Computed values

Ti3MoAl4 (space group C2/m) by HISS → unit cell volume (16 atoms) 248.9 Å³